{"formula": "MgO", "sg": "Fm-3m", "case": "Sb migration by the interstitial mechanism, rock-salt, charge -1", "xc": "r²SCAN", "migration barrier for 3D percolation [eV]": 0.80}
{"formula": "hexagonal lanthanum oxide", "case": "lanthanum-vacancy-assisted migration of lanthanum-site aluminum, triply negative", "xc": "HSE06", "remark": "The lowest form's or the saddle's largest moves, in the smaller cell and then in HSE06, add up to over 0.8 Å, so HSE06's value is less sure; In earlier runs, with structures that HSE06 relaxed itself, its barrier was 1.51 eV, so r2SCAN's may not suit this or the later methods; this method missed its lab check", "hopping barrier within the (0 0 1) plane [eV]": 1.30}
{"formula": "zincblende boron nitride", "case": "migration of the phosphorus interstitial, singly positive", "xc": "RPA+ on HSE06's orbitals", "remark": "At the highest saddle the closed shell isn't the lowest electronic state; this method missed its lab check", "migration energy Em for 3D transport [eV]": 4.13}
{"formula": "α-quartz silica", "case": "migration of the sodium interstitial, singly positive", "xc": "CCSD(T) embedded in RPA+", "remark": "this method missed its lab check", "Em along [0 0 1] [eV]": 0.12}
{"formula": "Hg₂CdS₃", "sg": "Cc, no. 9", "case": "cadmium diffusion via vacancies, ion charge: 2, path: the easiest", "xc": "HSE06 on a learned potential's paths", "migration energy barrier [eV]": 0.90}
{"formula": "ordered zincblende In₀.₅Ga₀.₅As", "case": "migration of the germanium interstitial, doubly positive", "xc": "r²SCAN", "barrier to migration along the (0 0 1) plane [eV]": 1.03, "upper bound to the energy barrier for migration in three dimensions [eV]": 1.09}
{"formula": "zircon-type hafnium silicate", "case": "migration of the magnesium interstitial, doubly positive", "xc": "r²SCAN", "remark": "this method missed its lab check", "Em along [0 0 1] [eV]": 0.35}
{"formula": "Mn₃Al₁₀", "sg": "P6₃/mmc, no. 194", "case": "migration of the aluminum interstitial, path: the easiest", "xc": "r2SCAN on a learned potential's paths", "migration energy barrier [eV]": 1.08}
{"formula": "ZnO", "sg": "P63mc", "case": "Au migration by the interstitial mechanism, wurtzite, charge +1", "xc": "HSE06", "migration barrier for 3D percolation [eV]": 1.12}
{"formula": "CsCl-type ZrRu", "case": "ruthenium diffusion via vacancies, path: the easiest", "xc": "r2SCAN on a learned potential's paths", "migration energy barrier [eV]": 4.35}
{"formula": "β-gallium oxide", "case": "oxygen diffusion via vacancies, doubly positive", "xc": "RPA+ on r2SCAN's orbitals", "remark": "not checked against measurements", "migration energy for a single jump over the shortest distance (2.61 Å) [eV]": 1.67}
{"formula": "AlN", "case": "Pd migration by the interstitial mechanism, wurtzite, charge 0", "xc": "CCSD(T) embedded in RPA+", "remark": "this method missed its lab check", "hopping barrier within the (0 0 1) plane [eV]": 1.15}
{"formula": "GaSb (gallium antimonide)", "case": "migration of the phosphorus interstitial, singly negative", "xc": "r²SCAN", "remark": "The final single points moved r2SCAN's barrier by +0.25 eV, so it depends on the k-points, or on which electronic state a run finds", "migration energy Em for 3D transport [eV]": 0.79}
{"formula": "rutile germanium dioxide", "case": "germanium-vacancy-assisted migration of germanium-site strontium, net charge -6", "xc": "r²SCAN", "remark": "The guest and the vacancy have formal charges of one sign, so they may repel, and be kept together only by the definition", "Em along [1 1 0] [eV]": 2.50, "highest saddle-point energy for solute jumps [eV]": 2.13, "upper limit on E_mig for (1 1̄ 0) in-plane diffusion [eV]": 3.07, "upper bound to the energy barrier for migration in three dimensions [eV]": 3.08}
{"formula": "bulk 2H-molybdenum disulfide", "case": "migration of the silver interstitial, singly positive", "xc": "RPA+ on r2SCAN's orbitals", "remark": "this method missed its lab check", "hopping barrier within the (0 0 1) plane [eV]": 0.48}
{"formula": "bixbyite scandium oxide", "case": "scandium-vacancy-assisted migration of scandium-site tin, doubly negative", "xc": "RPA+ on r2SCAN's orbitals", "remark": "this method missed its lab check", "migration energy Em for 3D transport [eV]": 2.89}
{"formula": "orthorhombic yttrium fluoride", "case": "yttrium diffusion via vacancies, triply negative", "xc": "RPA+ on r2SCAN's orbitals", "remark": "not checked against measurements", "migration energy for a single jump over the shortest distance (3.59 Å) [eV]": 2.89}
{"formula": "polar orthorhombic hafnium oxide", "case": "hafnium-vacancy-assisted migration of hafnium-site zirconium, net charge -4", "xc": "HSE06", "remark": "The r2SCAN search in 96 sites also met a path whose top is at only about 2.3 eV", "barrier to migration along the (0 1 0) plane [eV]": 2.79, "highest saddle-point energy for solute jumps [eV]": 2.80}
{"formula": "ordered zincblende Si₀.₅Ge₀.₅", "case": "migration of the phosphorus interstitial, singly negative", "xc": "r²SCAN", "migration barrier for 3D percolation [eV]": 0.67}
{"formula": "3C-silicon carbide", "case": "migration of the germanium interstitial, net charge 0", "xc": "r²SCAN", "migration barrier for 3D percolation [eV]": 1.79}
{"formula": "tetragonal tin monoxide", "case": "migration of the silver interstitial, singly positive", "xc": "HSE06", "remark": "this method missed its lab check", "hopping barrier within the (0 0 1) plane [eV]": 0.43}
{"formula": "ScSb₃Te₆", "sg": "R3̄m, no. 166", "case": "tellurium diffusion via vacancies, ion charge: -2, path: the easiest", "xc": "r2SCAN+rVV10 on a learned potential's paths", "migration energy barrier [eV]": 1.61}
{"formula": "Ge", "sg": "Fd-3m", "case": "Ca migration by the interstitial mechanism, diamond-cubic, charge +2", "xc": "r²SCAN", "migration barrier for 3D percolation [eV]": 1.41}
{"formula": "ferroelectric LiTaO3", "sg": "R3c", "case": "Li migration by the vacancy mechanism, charge: 1, path: the easiest", "xc": "r2SCAN on a learned potential's paths", "migration energy barrier [eV]": 1.30}
{"formula": "Ca₆CuSb₂", "sg": "P6̄2m, no. 189", "case": "calcium diffusion via vacancies, path: the easiest", "xc": "r2SCAN+rVV10 on a learned potential's paths", "migration energy barrier [eV]": 0.34}
{"formula": "CdTe (cadmium telluride)", "case": "cadmium-vacancy-assisted migration of cadmium-site scandium, singly negative", "xc": "r²SCAN", "migration barrier for 3D percolation [eV]": 1.01, "highest saddle-point energy for solute jumps [eV]": 0.78}
{"formula": "SnO2", "case": "Al migration by the interstitial mechanism, rutile, charge +3", "xc": "r²SCAN", "remark": "this method missed its lab check", "Em along [0 0 1] [eV]": 0.25}
{"formula": "InP (indium phosphide)", "case": "migration of the tin interstitial, net charge 0", "xc": "RPA+ on r2SCAN's orbitals", "migration energy Em for 3D transport [eV]": 0.77}
{"formula": "tetragonal strontium titanate", "case": "migration of the sodium interstitial, singly positive", "xc": "r²SCAN", "migration barrier for 3D percolation [eV]": 0.93}
{"formula": "ZnS", "sg": "F-43m", "case": "Si migration by the vacancy mechanism, zinc-blende, on Zn's site, paired with a vacancy of Zn, charge 0", "xc": "r²SCAN", "migration barrier for 3D percolation [eV]": 2.27, "highest saddle-point energy for solute jumps [eV]": 2.27}
{"formula": "bixbyite indium oxide", "case": "migration of the lanthanum interstitial, triply positive", "xc": "HSE06", "migration barrier for 3D percolation [eV]": 2.10}
{"formula": "tetragonal zirconia", "case": "migration of the fluorine interstitial, singly negative", "xc": "RPA+ on r2SCAN's orbitals", "remark": "With this defect the whole of the smaller supercell can distort from the tetragonal structure, and fall in r2SCAN by 0.4 eV; this method missed its lab check", "migration energy Em for 3D transport [eV]": 1.34}